Computed values

1. GdAlH6 (R-3m): CHGNet 0.3.0 (machine-learned potential) unit cell volume (hexagonal axes, 24 atoms) 212.0 Å³
2. GeIn$_4$S$_8$ (F$\bar{4}$3m, cubic): r2SCAN unit cell volume 1189 Å³, number of atoms in the cell 52
3. SSeW (Pm, monoclinic): GFN1-xTB (tight binding) (remark: doubtful: it relaxed to a cell whose proportions differ from the given one's by over 8%) unit cell volume (12 atoms) 214.3 Å³, volume per atom 17.86 Å³
4. NbPd$_8$Pt$_2$Ta (C2/m, monoclinic): HSE06 unit cell volume 365.1 Å³, number of formula units Z 2
5. InPd$_2$SiSr (P4/nmm, tetragonal): PBEsol unit cell volume (10 atoms) 201.1 Å³, volume per atom 20.11 Å³
6. Ca$_2$ClI$_3$ (C2/m, monoclinic): r2SCAN+rVV10 unit cell volume 916.8 Å³, number of formula units Z 4, volume per atom 38.20 Å³
7. AgSnSrTe$_3$ (P2$_1$/m, monoclinic): r2SCAN+rVV10 unit cell volume (Z = 2) 371.9 Å³, volume per atom 30.99 Å³
8. Zn2Al (C2/m): r2SCAN+SOC unit cell volume 180.4 Å³, number of formula units Z 4